r²SCAN run on ZrP2 [P4/nmm, #129] finished: interband contribution to ε_2 at 0.5 eV = 30, interband contribution to ε_2 at 0.75 eV = 17, interband contribution to ε_2 at 1 eV = 12, interband contribution to ε_2 at 1.25 eV = 10, interband contribution to ε_2 at 1.5 eV = 13, interband contribution to ε_2 at 2 eV = 24